Compound  Symmetry  Method  Cohesive energy with spin-orbit coupling [eV/atom]
Li4Pt3O8  R-3m  r²SCAN  4.27
Li3Mg2OsO6  C2/m  r²SCAN  4.95
lanthanum tungsten nitride (LaWN3)  Pmc2_1, #26  r²SCAN  6.36
RbIrH2Cl8  P-1, #2  r²SCAN+rVV10  2.81